Simulation summary

Within r²SCAN+U+rVV10, BeCrF₄ (C2/c, #15) (remark: the magnetic order is undecided) is found to have a magnetic moment of 4.00 μB per formula unit.
IrCoAl₂ (P4/mmm, #123) was studied in r²SCAN+SOC, where its net moment equals 0.40 μB/formula unit.
Within DFT-PBE, LaIrP (I4₁md, #109) is found to have a magnetic moment of 0.00 μB/formula unit.
Within DFT-r2SCAN, Cs2PbSnF6 (Fm-3m) is found to have a total magnetic moment of 0.00 μB per formula unit.
HgGa₄As₄S (Cm, #8) was studied in DFT-r2SCAN, where its total magnetic moment equals 0.00 μB per formula unit.
SrLaCuH₆ (P3m1, #156) was studied in r²SCANh, where its total spin moment equals 0.00 μB per formula unit.
Cu₇GaAl₄ (P1̄, #2) was studied in DFT-r2SCAN, where its net magnetic moment equals 0.00 μB per formula unit.
Within DFT-r2SCAN, K₂BeO₂ (P2₁/c, #14) is found to have a total spin moment per formula unit of 0.00 μB.